Calculated properties

Within DFT (LDA), La<sub>3</sub>YO (Pm-3m) (at p = 0.5 GPa) is found to have a density of states within about 0.2 eV of the Fermi level of 0.759 states/eV per atom.
AgCu<sub>2</sub> (Cmcm) was studied in AM05, where its density of states within about 0.2 eV of the Fermi level equals 0.301 states/eV per atom.
Co2Pt (Cmcm) (-2.4% uniaxial strain along [100]) was studied in DFT-PBEsol, where its density of states within about 0.2 eV of the Fermi level equals 0.784 states/eV per atom, its spin polarisation near the Fermi level equals -62.16 %, its largest spin moment on one atom equals 1.741 μB, its magnetocrystalline anisotropy (positive for an easy axis) equals 0.495 meV/atom, its magnetocrystalline anisotropy per volume (positive for an easy axis) equals 6.609 MJ/m³ and its orbital moment of the most magnetic element equals 0.053 μB.
AgCu3Al4 (Cmmm) was studied in DFT (LDA), where its density of states within about 0.2 eV of the Fermi level equals 0.269 states/eV per atom.
Within DFT (LDA), Zr<sub>4</sub>Ag<sub>3</sub>In (P4/mmm) is found to have a density of states within about 0.2 eV of the Fermi level of 0.917 states/eV per atom.
NbMoSeTe3 (P3m1) (+3% biaxial strain in the (0001) plane, other dimensions held) was studied in DFT-HSE06, where its density of states within about 0.2 eV of the Fermi level equals 0.150 states/eV per atom, its spin polarisation near the Fermi level equals -71.71 % and its largest spin moment on one atom equals 0.715 μB.
Within DFT-r2SCAN, Ni<sub>2</sub>Cu<sub>2</sub>In<sub>5</sub>Bi (P3m1) is found to have a density of states within about 0.2 eV of the Fermi level of 0.361 states/eV per atom.
Within DFT-PBEsol, W<sub>3</sub>CP (Cmcm) is found to have a density of states within about 0.2 eV of the Fermi level of 0.573 states/eV per atom.
TaNbSi3As (Cm) was studied in AM05, where its density of states within about 0.2 eV of the Fermi level equals 0.578 states/eV per atom.
Within DFT-r2SCAN, La<sub>2</sub>CdO<sub>2</sub> (I4/mmm) (cell parameters taken from La<sub>2</sub>ZnO<sub>2</sub>) is found to have a density of states within about 0.2 eV of the Fermi level of 0.518 states/eV per atom.
Within DFT-PBEsol, La<sub>4</sub>CuIn<sub>3</sub> (Pmm2) (+1% [010] uniaxial strain) is found to have a density of states within about 0.2 eV of the Fermi level of 1.026 states/eV per atom, an energy relative to the unstrained cell of 0.218 meV/atom and a uniaxial stress, positive in tension of 0.268 GPa.
Ti<sub>4</sub>Ru (I4/m) was studied in SOGGA, where its density of states within about 0.2 eV of the Fermi level equals 1.317 states/eV per atom.